DFT results

According to r2SCAN+U, Ba2MnTeO6 in Fm-3m has a density of 6.59 g/cm³ and an energy above competing phases of -51 meV/atom.
According to r2SCAN+rVV10, rhombohedral TlBiCdTe3 in R3m, #160 has a density of 7.17 g/cm³, an energy above competing phases of 29 meV/atom and a cohesive energy of 2.66 eV/atom.
Measurements on Cs2MnF6 (Fm-3m) find a density of 4.068 g/cm³ (K2PtCl6 type, X-ray density). According to r²SCAN, cubic Cs2MnF6 (cesium hexafluoromanganate(IV)) in Fm-3m, #225 has a density of 4.04 g/cm³, an energy above competing phases of -65 meV/atom and a cohesive energy of 4.12 eV/atom.
According to r²SCAN, tetragonal Sc3Ir5B2 in P4/mbm, #127 has a density of 13.29 g/cm³, a cohesive energy of 6.97 eV/atom and a states at Fermi level of 0.14 per eV per atom.
At the r²SCAN level, ScRh6SiP3 in P-6 shows a density of 8.43 g/cm³, an energy above competing phases of 5 meV/atom, a cohesive energy of 5.68 eV/atom and a states at Fermi level of 0.57 per eV per atom.
Experimentally, unstrained ZnTe (zincblende, F-43m) has a density of 5.6 g/cm³ (300 K). At the GGA-PBE level, ZnTe in F-43m (+1.5% uniaxial strain along [110]) shows a density of 5.393 g/cm³, a mean distance to the nearest neighbour of 2.677 Å, a shortest distance from Zn to its first shell of neighbours of 2.677 Å, a longest distance from Zn to its first shell of neighbours of 2.688 Å and a mean transverse strain of -0.399 %.
According to r2SCAN+rVV10, tetragonal CsBr2F in P4/mmm, #123 has a density of 4.03 g/cm³, an energy above competing phases of -6 meV/atom and a cohesive energy of 2.67 eV/atom.
According to r²SCAN, orthorhombic V3Cr2B2C3 in Cmmm, #65 has a density of 6.03 g/cm³, an energy above competing phases of 2 meV/atom, a cohesive energy of 6.16 eV/atom and a states at Fermi level of 0.41 per eV per atom.